Calculated properties

Compound & Space group & Theory & Remark & Result \\
\hline
TaWTiS$_6$ & Cm, #8 & rev-vdW-DF2 & - & cell volume 335.7 Å³; number of atoms in the cell 18 \\
Rb2OsF6 & Fm-3m & r2SCAN+D3(BJ)-ATM & - & unit-cell volume (36 atoms) 621.6 Å³ \\
dhcp Co & - & DFT-PBEsol & - & cell volume V 41.56 Å³; number of atoms in the cell 4; volume per atom 10.39 Å³ \\
Si$_2$H$_2$Cl$_4$ & P2$_1$/c, #14 & DFT (LDA) & - & unit cell volume 313.1 Å³; number of atoms in the cell 16 \\
MgTiF$_6$ & Fm$\bar{3}$m, #225 & DFT (LDA) & - & cell volume (Z = 4) 437.3 Å³ \\
Na$_2$Cr$_3$Hf$_4$Si$_3$O$_{24}$ & C2, #5 & DFT (r2SCAN) & - & volume of the conventional unit cell (Z = 2) 1114 Å³; volume per atom 15.47 Å³ \\
AcB$_2$C$_2$ & I4/mcm, #140 & DFT (r2SCAN) & - & volume of the unit cell 249.4 Å³; number of formula units Z 4 \\
Sr$_2$TiSnO$_6$ & I4/m, #87 & DFT-PBEsol & - & cell volume V 249.6 Å³; number of atoms in the cell 20 \\
La$_3$RhAl$_3$Sn$_2$ & P$\bar{6}$2m, #189 & DFT-PBEsol & - & volume of the conventional unit cell 214.9 Å³; number of formula units Z 1 \\
Ba2YbNbO6 & Fm-3m & DFT (r2SCAN) & - & unit cell volume (Z = 4) 592.8 Å³ \\
ordered GaP$_{0.75}$As$_{0.25}$ & R3m, #160 & GFN1-xTB (tight binding) & - & conventional cell volume (hexagonal axes) 548.0 Å³; number of atoms in the cell 24; volume per atom 22.83 Å³ \\
Hf$_2$N$_2$Se & P$\bar{3}$m1, #164 & hybrid DFT (HSE06) & - & unit cell volume (Z = 1) 74.80 Å³ \\
CdTiCl$_6$ & R$\bar{3}$, #148 & DFT-PBEsol & - & cell volume (hexagonal axes, Z = 3) 550.0 Å³ \\
BiScF$_6$ & R$\bar{3}$, #148 & hybrid DFT (HSE06) & - & cell volume (hexagonal axes) 472.3 Å³; number of atoms in the cell 24 \\
PbHgTe$_2$ & R3m, #160 & r2SCAN+D3(BJ) & - & conventional cell volume (hexagonal axes) 459.0 Å³; number of formula units Z 3 \\
SrCuC & P$\bar{3}$m1, #164 & DFT (r2SCAN) & - & unit cell volume (18 atoms) 396.4 Å³; volume per atom 22.02 Å³ \\
Sc$_2$TiO & P6$_3$/mmc, #194 & DFT (r2SCAN) & - & unit cell volume (Z = 2) 128.3 Å³ \\
In$_2$GaP$_3$ & Cm, #8 & PET-OMAD-S (machine-learned potential) & - & unit-cell volume 565.7 Å³; number of formula units Z 4; volume per atom 23.57 Å³ \\
NbFe$_6$Ge$_4$Si$_2$ & P6/mmm, #191 & HSE12s & doubtful: this method may have relaxed the cell to another structure than the given one & unit cell volume 187.8 Å³; number of atoms in the cell 13 \\
Bi$_3$SbS$_4$Br$_4$ & Pm, #6 & PET-OMat-S+D3(BJ) (machine-learned potential) & - & unit cell volume (Z = 1) 320.3 Å³ \\
Al8In & I4/mmm & DFT-PBEsol & - & cell volume 310.6 Å³; number of formula units Z 2 \\
PbSi5C3Ge3 & P3m1 & DFT (r2SCAN) & - & cell volume V (Z = 1) 192.4 Å³ \\
SrPd$_2$Ga$_3$ & P6/mmm, #191 & r2SCAN+rVV10 & - & volume of the conventional unit cell (6 atoms) 110.3 Å³ \\
Cs$_2$PaU$_3$O$_{12}$ & R$\bar{3}$m, #166 & DFT (r2SCAN) & - & cell volume V (hexagonal axes, Z = 3) 1061 Å³ \\